DFT results

[r2SCAN+rVV10 shifted to the HSE06 gap] CaMgIn2Cl6 (R-3): direct absorption onset at α = 1 μm⁻¹ = 4.41 eV, calculated offset of the absorption onset above the band gap = 0.00 eV, direct absorption onset at α = 10 μm⁻¹ = 4.53 eV, absorption coefficient at 589 nm from direct transitions = 0.00 per μm, ideal PCE at 0.5 μm absorber thickness (direct transitions only) = 0.0 %
[r2SCAN+rVV10] C20H18N4 (P-1): per-atom electron population of the occupied C(2p) states = 2.8, occupied C 2p band center relative to the valence band maximum = -5.37 eV, per-atom electron population of the occupied H(1s) states = 0.7, occupied H 1s band center relative to the valence band maximum = -6.06 eV, per-atom electron population of the occupied N(2p) states = 3.5, occupied N 2p band center relative to the valence band maximum = -3.94 eV
[r2SCAN+rVV10] LiAgPuCl6 (P-31c): effective DOS N_v (T = 300 K) = 4.7e+20 cm⁻³, ΔE to next VB (same spin) = 0.00 eV, ΔE to VB top of opposite spin = 0.05 eV
[r2SCAN+DMFT at 600 K with a fixed double counting] vanadium(IV) telluride (VTe2) (C2/m), double counting: fixed, bands: r2scan, kelvin: 600: smaller of the magnetic-ion shares of the valence and conduction band edge states in DMFT, taken as 0 when no gap exists or a wide band sets it = 0.00 %
[DFT-r2SCAN] YPdSn (P-62m): yttrium electric field gradient (V_zz) = -2.14 ×10²¹ V/m², η_Q(Y) = 0.91, tin electric field gradient (V_zz) = 9.48 ×10²¹ V/m², η_Q(Sn) = 0.51
[r2SCAN+rVV10] La3O3Se (R-3): atomic volume = 22 Å^3/atom
[DFT-r2SCAN] V4GaC2P (P-6m2) (remark: metallic, and in good metals electrons carry most of the heat): electronic heat conductivity λ_e at 300 K by the Wiedemann–Franz–Lorenz law = 26 W/mK, B/G ratio = 1.47, speed of sound (longitudinal) = 8.09 km s⁻¹, S-wave velocity V_S = 4.83 km s⁻¹, average sound velocity = 5.34 km s⁻¹, Debye temperature θ_D = 706 K, minimum lattice contribution to the thermal conductivity = 1.9 W/mK
[r2SCAN+rVV10] U2O3Cl4 (C2/m) (remark: without LO-TO splitting): top zone-centre optical mode = 630 cm⁻¹